Electron carriers in Ag$_{2}$Hf(PO$_{4}$)$_{2}$ [No. 147] was studied in HSE06 with spin–orbit coupling, where its maximum power factor divided by relaxation time at 300 K equals 3.1 ×10¹⁰ W/(m K² s), its maximum power factor divided by relaxation time at 600 K equals 8.5 ×10¹⁰ W/(m K² s) and its maximum power factor divided by relaxation time at 900 K equals 15 ×10¹⁰ W/(m K² s).